| crystal | symmetry | functional | remark | result |
|---|---|---|---|---|
| YInOSe2 | P4/nmm | DFT (PBEsol) | - | unit cell volume 207.4 Å³; number of atoms in the cell 10; volume per atom 20.74 Å³ |
| AgSn2 | Fm-3m | DFT-LDA | - | unit cell volume 290.6 Å³; number of atoms in the cell 12; volume per atom 24.21 Å³ |
| Mn₆SbFeO₁₂ | Cm | PBE+U | - | unit cell volume (40 atoms) 442.4 Å³; volume per atom 11.06 Å³ |
| Ni | I4/mmm | DFT (PBEsol) | - | unit cell volume (2 atoms) 21.04 Å³ |
| Cd4Mg3ZnO8 | P1 | MACE-MPA-0 (machine-learned potential) | - | unit cell volume 230.9 Å³; number of atoms in the cell 16 |
| ordered TlSe₀.₅S₀.₅ | Ima2 | DFT (PBEsol) | - | unit cell volume 423.8 Å³; number of atoms in the cell 16; volume per atom 26.49 Å³ |
| Rb₄IBr₂Cl | Imma | r²SCAN+rVV10 | - | unit cell volume 1315 Å³; number of formula units Z 4; volume per atom 41.10 Å³ |
| Na₃WO₄Cl | P4/nmm | rev-vdW-DF2 | - | unit cell volume (18 atoms) 301.0 Å³ |
| Co₁₂Rh₃Pt | Im-3m | r2SCAN meta-GGA | - | unit cell volume (Z = 2) 383.0 Å³ |
| LiTi₂O₄ spinel | - | r2SCAN meta-GGA | - | unit cell volume 590.2 Å³; number of atoms in the cell 56; volume per atom 10.54 Å³ |
| Hf₃S₃SeTe₂ | P31m | vdW-DF3-opt1 | - | unit cell volume (9 atoms) 224.4 Å³ |
| BaMg₅Ge₃ | Cmcm | r2SCAN meta-GGA | - | unit cell volume 848.9 Å³; number of formula units Z 4 |
| ScAl₂N₃ | I-4m2 | BEEF-vdW | - | unit cell volume (12 atoms) 143.4 Å³ |
| InGa₄As₄Sb | Imm2 | HSE06 hybrid DFT | - | unit cell volume 503.4 Å³; number of formula units Z 2 |
| MgY₃Al₂ | P4/mmm | HSE06 hybrid DFT | - | unit cell volume (6 atoms) 147.3 Å³; volume per atom 24.55 Å³ |
| Hf4S4TeSe3 | P1 | r²SCAN+D3(BJ) | - | unit cell volume (12 atoms) 296.2 Å³ |
| Ca₄BiAsO | Cmcm | DFT (PBEsol) | - | unit cell volume 675.0 Å³; number of atoms in the cell 28; volume per atom 24.11 Å³ |
| Sn₃STe₂ | P-3m1 | revTPSS | - | unit cell volume 173.1 Å³; number of atoms in the cell 6; volume per atom 28.85 Å³ |
| Sc₂W₂BC₂ | P1 | HSE03 | - | unit cell volume (Z = 2) 185.8 Å³; volume per atom 13.27 Å³ |
| Na₄SiSe₃S | P2₁ | DFT (PBE) | - | unit cell volume 460.3 Å³; number of formula units Z 2 |
| VGe | P2₁3 | DFT-LDA | - | unit cell volume 109.1 Å³; number of atoms in the cell 8 |
| La4RhZn3 | Pmm2 | PET-MAD-S 1.6 (machine-learned potential) | doubtful: it relaxed to a cell whose proportions differ from the given one's by over 8% | unit cell volume 208.8 Å³; number of atoms in the cell 8; volume per atom 26.10 Å³ |
| BaCuSnGe₂ | I4mm | HSE06 hybrid DFT | - | unit cell volume 234.0 Å³; number of atoms in the cell 10 |
| Ti₂CuSn | P4/mmm | PET-OMat-S (machine-learned potential) | - | unit cell volume 66.76 Å³; number of formula units Z 1; volume per atom 16.69 Å³ |